First-principles data

Q: What does MACE-MPA-0 (machine-learned potential) give for LaYMo2O8 (space group #119)?
A: The volume of the conventional unit cell is 382.2 Å³, the number of formula units Z is 2 and the volume per atom is 15.92 Å³.

Task: estimate the r2SCAN+rVV10 result for Y2Ir2Sn (space group #71).
Answer: cell volume V 212.6 Å³ and number of formula units Z 2